Calculated properties

Compound & Space group & System & Method & Result \\
\hline
NiCu6 & R-3m & - & r2SCAN meta-GGA & unscreened Drude plasma energy 6.88 eV; minimum unscreened plasma energy over polarizations 6.61 eV; negative of the ratio of the real to the imaginary part of the permittivity at 633 nm 0.98; total solar absorptance of an opaque surface 26 %; T$_{lum}$ (film thickness 10 nm) 30 %; spectral width of the indefinite-permittivity range 0.00 eV \\
monoclinic Mo$_3$Se$_2$S$_2$Te$_2$ & Cm & at a pressure of 4.5 GPa & DFT-LDA & computed energy gap 0.42 eV \\